We ran r2SCAN meta-GGA on a self-localized electron in Aurivillius-phase Bi₂W₂O₉ (#60) and found that its polaron self-trapping energy is 0.20 eV, its E_c − E_t is 0.94 eV and its lattice distortion energy is 0.74 eV.

We ran r2SCAN meta-GGA on a small hole polaron in kesterite-type copper zinc tin selenide (remark: no self-trapped carrier was found) and found that its polaron self-trapping energy is 0.00 eV.

When a small hole polaron in tetragonal double perovskite Sr₂GaSbO₆ is calculated with r2SCAN meta-GGA, the polaron self-trapping energy is 0.35 eV, the energy level above the valence band maximum is 1.30 eV and the lattice distortion energy is 0.95 eV.

When a small hole polaron in MgGeSb₂ (#122) is calculated with r²SCAN+rVV10 (remark: no self-trapped carrier was found), the polaron self-trapping energy is 0.00 eV.